First-principles data

| Crystal | Symmetry | Theory | Unit cell volume (Z = 2) [Å³] |
|---|---|---|---|
| Gd3Bi2O8 | Cm | r2SCAN | 405.3 |